First-principles data

At the r²SCAN level, Sc3As2P (space group P-3m1) shows a mean Bader atomic volume of scandium of 10.9 Å³, a mean Bader atomic volume of arsenic of 29.5 Å³ and a mean Bader atomic volume of phosphorus of 28.0 Å³.
According to r²SCAN, SrPt₆P₂ (space group Pa3̄, no. 205) has a mean Bader atomic volume of strontium of 16.7 Å³, a mean Bader atomic volume of platinum of 18.9 Å³ and a mean Bader atomic volume of phosphorus of 12.3 Å³.
At the r²SCAN level, Sc3ZrC2Te2 (space group P3m1) shows a mean Bader atomic volume of scandium of 10.6 Å³, a mean Bader atomic volume of zirconium of 13.6 Å³, a mean Bader atomic volume of carbon of 19.0 Å³ and a mean Bader atomic volume of tellurium of 31.4 Å³.
At the r2SCAN+rVV10 level, RbK₂TlBr₆ (space group R3, no. 146) shows a mean Bader atomic volume of rubidium of 28.5 Å³, a mean Bader atomic volume of potassium of 22.6 Å³, a mean Bader atomic volume of thallium of 19.6 Å³ and a mean Bader atomic volume of bromine of 43.8 Å³.
At the r²SCAN level, La₇NiRh₄ (space group Cm, no. 8) shows a mean Bader atomic volume of lanthanum of 25.6 Å³, a mean Bader atomic volume of nickel of 26.3 Å³ and a mean Bader atomic volume of rhodium of 31.2 Å³.
At the r²SCAN level, La₂PtAuZn₄ (space group Amm2, no. 38) shows a mean Bader atomic volume of lanthanum of 21.7 Å³, a mean Bader atomic volume of platinum of 25.3 Å³, a mean Bader atomic volume of gold of 24.9 Å³ and a mean Bader atomic volume of zinc of 16.9 Å³.
At the r²SCAN level, Ti6CrIr5 (space group Cmmm) shows a mean Bader atomic volume of titanium of 9.0 Å³, a mean Bader atomic volume of chromium of 13.9 Å³ and a mean Bader atomic volume of iridium of 21.4 Å³.
At the r²SCAN level, MnRh₂Pt (space group I4̄m2, no. 119) shows a mean Bader atomic volume of manganese of 9.8 Å³, a mean Bader atomic volume of rhodium of 14.8 Å³ and a mean Bader atomic volume of platinum of 17.3 Å³.
At the r²SCAN level, Fe₂CrAl (space group P4/mmm, no. 123) shows a mean Bader atomic volume of iron of 14.7 Å³, a mean Bader atomic volume of chromium of 10.8 Å³ and a mean Bader atomic volume of aluminum of 8.0 Å³.
According to r²SCAN, K₄PaO₅ (space group P1̄, no. 2) has a mean Bader atomic volume of potassium of 20.0 Å³, a mean Bader atomic volume of protactinium of 15.9 Å³ and a mean Bader atomic volume of oxygen of 17.6 Å³.
At the r²SCAN level, Cr₄ZnGeN₂ (space group P6̄m2, no. 187) shows a mean Bader atomic volume of chromium of 10.0 Å³, a mean Bader atomic volume of zinc of 16.7 Å³, a mean Bader atomic volume of germanium of 17.3 Å³ and a mean Bader atomic volume of nitrogen of 9.9 Å³.
At the r2SCAN+U level, Cu₂AsO₄ (space group P1̄, no. 2) shows a mean Bader atomic volume of copper of 12.9 Å³, a mean Bader atomic volume of arsenic of 7.5 Å³ and a mean Bader atomic volume of oxygen of 13.7 Å³.